Task: estimate the r2SCAN with the gap of HSE06, with independent particles result for zinc blende magnesium telluride.
Answer: maximum principal long-wavelength index of refraction 2.28 and Wemple–DiDomenico oscillator energy 6.0 eV

Q: What does r2SCAN with the gap of HSE06, with independent particles give for orthorhombic LaTiTaO₆ (Pna2₁)?
A: The maximum principal long-wavelength index of refraction is 2.23 and the Wemple–DiDomenico oscillator energy is 7.7 eV.